Simulation summary

When LuO₇Si₂Ti (#15) is calculated with GGA-PBEsol, the unit cell volume (Z = 4) is 517.0 Å³ and the volume per atom is 11.75 Å³.
When Ba₅O₁₀Ru₂ (#20) is calculated with r2SCAN meta-GGA, the unit cell volume is 1108 Å³ and the number of atoms in the cell is 68.
We ran SevenNet-0 (machine-learned potential) on CdB2PbO6 (R-3) and found that its unit cell volume (hexagonal axes, Z = 3) is 354.3 Å³.
When MnTa₂Ti₂ (#69) is calculated with HSE06 hybrid DFT, the unit cell volume (20 atoms) is 319.5 Å³ and the volume per atom is 15.98 Å³.
We ran HSE06 hybrid DFT on Co₃VZr₂ (#166) and found that its unit cell volume (hexagonal axes, Z = 3) is 250.6 Å³ and its volume per atom is 13.92 Å³.
We ran r2SCAN meta-GGA on AgGaSe₂ (#84) and found that its unit cell volume (8 atoms) is 248.7 Å³.
When NaV4O10 (Pna21) is calculated with r2SCAN+U, the unit cell volume (60 atoms) is 639.6 Å³.
When Mg₃STe₃Zn (#160) is calculated with mBEEF, the unit cell volume (hexagonal axes) is 709.6 Å³ and the number of formula units Z is 3.
We ran EAM (force field) on Co₂NiPd (#11) and found that its unit cell volume is 97.62 Å³ and its number of formula units Z is 2.
When MoNb₂Se₈W (#25) is calculated with GFN1-xTB (tight binding), the unit cell volume is 220.9 Å³ and the number of formula units Z is 1.
When ordered Li₃PTe₃.₅Se₀.₅ (#6) is calculated with r2SCAN meta-GGA, the unit cell volume (16 atoms) is 466.5 Å³ and the volume per atom is 29.15 Å³.
When ordered Cs₀.₅K₀.₅VN₂ (#216) is calculated with HSE06 hybrid DFT, the unit cell volume is 556.4 Å³ and the number of atoms in the cell is 32.
We ran r2SCAN+D3(BJ) on TiF2 (R3m) and found that its unit cell volume (hexagonal axes, Z = 3) is 102.3 Å³.
We ran r2SCAN meta-GGA on CN₃TiW₃ (#99) and found that its unit cell volume is 81.84 Å³ and its number of atoms in the cell is 8.
We ran r2SCAN meta-GGA on PdPt₃₁S₃₂ (#71) and found that its unit cell volume (128 atoms) is 2390 Å³.
We ran r2SCAN meta-GGA on Lu₁₂MoO₂₈Ta₃ (#1) and found that its unit cell volume is 558.8 Å³, its number of atoms in the cell is 44 and its volume per atom is 12.70 Å³.
When Eu₃Mg₄Sr (#123) is calculated with HISS, the unit cell volume (Z = 1) is 288.6 Å³.
When ordered Sn₀.₆₂₅Si₀.₃₇₅ (#215) is calculated with PET-OMAD-S (machine-learned potential), the unit cell volume (8 atoms) is 230.0 Å³.
We ran GGA-PBEsol on B2TaNbO8 (I-4m2) and found that its unit cell volume is 211.9 Å³ and its number of formula units Z is 2.
We ran r2SCAN+U on hexagonal elpasolite CrCs₂F₆Na and found that its unit cell volume (hexagonal axes, 60 atoms) is 1018 Å³ and its volume per atom is 16.96 Å³.
When NaMgAs (P4/nmm) is calculated with r2SCAN meta-GGA, the unit cell volume is 137.3 Å³ and the number of atoms in the cell is 6.
When SrMg2AlGe (I4mm) is calculated with GGA-PBEsol, the unit cell volume is 717.2 Å³, the number of atoms in the cell is 30 and the volume per atom is 23.91 Å³.
When AgGaSiTe₄ (#82) is calculated with r2SCAN+rVV10, the unit cell volume (14 atoms) is 434.1 Å³ and the volume per atom is 31.01 Å³.
When CuPdSb₂ (#164) is calculated with HSE06 hybrid DFT, the unit cell volume is 80.37 Å³ and the number of formula units Z is 1.